DFT results

Q: What does Boltzmann equation in r²SCAN+rVV10 give for AsScTe3 (R3m) (temperature: 300)?
A: The mean lattice thermal conductivity at 300 K by the Boltzmann equation in r2SCAN is 2.22 W/(m K), the lattice thermal conductivity in r2SCAN with dispersion forces at 300 K in the worst direction is 0.97 W/(m K), the ratio of the best direction's lattice thermal conductivity to the worst's at 300 K by the Boltzmann equation in r2SCAN is 2.91, the mean width of the phonons, as a share of their frequency, in r2SCAN with dispersion forces at 300 K is 2.6 % and the share of the lattice thermal conductivity that is tunnelling between modes at 300 K by the Boltzmann equation in r2SCAN is 5.50 %.

Task: estimate the Boltzmann equation in r²SCAN+rVV10 result for CdCl6Mg2 (C2/m) (temperature: 300).
Answer: mean lattice thermal conductivity at 300 K by the Boltzmann equation in r2SCAN 2.60 W/(m K), lattice thermal conductivity in r2SCAN with dispersion forces at 300 K in the worst direction 0.79 W/(m K), ratio of the best direction's lattice thermal conductivity to the worst's at 300 K by the Boltzmann equation in r2SCAN 4.54, mean width of the phonons, as a share of their frequency, in r2SCAN with dispersion forces at 300 K 3.1 % and share of the lattice thermal conductivity that is tunnelling between modes at 300 K by the Boltzmann equation in r2SCAN 7.95 %

Q: What does Boltzmann equation in r²SCAN give for NiGe2O6 (P42/mnm) (temperature: 300)?
A: The mean lattice thermal conductivity at 300 K by the Boltzmann equation in r2SCAN is 35.69 W/(m K), the lattice thermal conductivity in its worst direction at 300 K by the Boltzmann equation in r2SCAN is 31.60 W/(m K), the ratio of the best direction's lattice thermal conductivity to the worst's at 300 K by the Boltzmann equation in r2SCAN is 1.39, the mean width of the phonons, as a share of their frequency, at 300 K by the Boltzmann equation in r2SCAN is 0.73 % and the share of the lattice thermal conductivity that is tunnelling between modes at 300 K by the Boltzmann equation in r2SCAN is 1.40 %.

Q: What does Boltzmann equation in r²SCAN give for OSi3Y (P-3m1) (temperature: 300)?
A: The mean lattice thermal conductivity at 300 K by the Boltzmann equation in r2SCAN is 17.10 W/(m K), the mean width of the phonons, as a share of their frequency, in r2SCAN at 300 K is 0.8 % and the share of the lattice thermal conductivity that is tunnelling between modes at 300 K by the Boltzmann equation in r2SCAN is 2.73 %.

Q: What does Boltzmann equation in r²SCAN give for K2Mg3P4Si (Ibam) (temperature: 300)?
A: The mean lattice thermal conductivity at 300 K by the Boltzmann equation in r2SCAN is 2.14 W/(m K), the lattice thermal conductivity in its worst direction at 300 K by the Boltzmann equation in r2SCAN is 0.92 W/(m K), the ratio of the best direction's lattice thermal conductivity to the worst's at 300 K by the Boltzmann equation in r2SCAN is 3.21, the mean width of the phonons, as a share of their frequency, at 300 K by the Boltzmann equation in r2SCAN is 2.24 % and the share of the lattice thermal conductivity that is tunnelling between modes at 300 K by the Boltzmann equation in r2SCAN is 12.56 %.

Task: estimate the Boltzmann equation in r²SCAN+rVV10 result for PoSe2 (P-3m1) (temperature: 300).
Answer: mean lattice thermal conductivity at 300 K by the Boltzmann equation in r2SCAN 4.71 W/(m K), lattice thermal conductivity in its worst direction at 300 K by the Boltzmann equation in r2SCAN 1.53 W/(m K), ratio of the best direction's lattice thermal conductivity to the worst's at 300 K by the Boltzmann equation in r2SCAN 4.11, mean width of the phonons, as a share of their frequency, at 300 K by the Boltzmann equation in r2SCAN 2.34 % and share of the lattice thermal conductivity that is tunnelling between modes at 300 K by the Boltzmann equation in r2SCAN 1.62 %

Q: What does Boltzmann equation in r²SCAN give for Li3TaTe4 (P-43m) (temperature: 300)?
A: The mean lattice thermal conductivity at 300 K by the Boltzmann equation in r2SCAN is 1.04 W/(m K), the lattice thermal conductivity in its worst direction at 300 K by the Boltzmann equation in r2SCAN is 1.04 W/(m K), the ratio of the best direction's lattice thermal conductivity to the worst's at 300 K by the Boltzmann equation in r2SCAN is 1.00, the mean width of the phonons, as a share of their frequency, in r2SCAN at 300 K is 4.3 % and the share of the lattice thermal conductivity that is tunnelling between modes at 300 K by the Boltzmann equation in r2SCAN is 7.21 %.

Task: estimate the Boltzmann equation in r²SCAN+rVV10 result for STe8 (C2) (temperature: 300) (remark: relaxed again to a b axis 6% shorter than its try's).
Answer: mean lattice thermal conductivity at 300 K by the Boltzmann equation in r2SCAN 1.16 W/(m K), lattice thermal conductivity in its worst direction at 300 K by the Boltzmann equation in r2SCAN 0.84 W/(m K), ratio of the best direction's lattice thermal conductivity to the worst's at 300 K by the Boltzmann equation in r2SCAN 1.86, mean width of the phonons, as a share of their frequency, at 300 K by the Boltzmann equation in r2SCAN 2.37 % and share of the lattice thermal conductivity that is tunnelling between modes at 300 K by the Boltzmann equation in r2SCAN 8.13 %

Q: What does Boltzmann equation in r²SCAN give for Ag3LiO4 (P-1) (temperature: 300) (remark: without scattering by electrons; metallic, and in good metals electrons carry most of the heat; the lattice part leaves out scattering by electrons, so may be too high)?
A: The mean lattice thermal conductivity at 300 K by the Boltzmann equation in r2SCAN is 6.22 W/(m K), the lattice thermal conductivity in r2SCAN at 300 K in the worst direction is 5.03 W/(m K) and the ratio of the best direction's lattice thermal conductivity to the worst's at 300 K by the Boltzmann equation in r2SCAN is 1.48.

Q: What does Boltzmann equation in r²SCAN+rVV10 give for BiLuPo3 (R3m) (temperature: 300)?
A: The mean lattice thermal conductivity at 300 K by the Boltzmann equation in r2SCAN is 1.57 W/(m K), the lattice thermal conductivity in r2SCAN with dispersion forces at 300 K in the worst direction is 0.85 W/(m K), the ratio of the best direction's lattice thermal conductivity to the worst's at 300 K by the Boltzmann equation in r2SCAN is 2.26, the mean width of the phonons, as a share of their frequency, in r2SCAN with dispersion forces at 300 K is 1.6 % and the share of the lattice thermal conductivity that is tunnelling between modes at 300 K by the Boltzmann equation in r2SCAN is 2.81 %.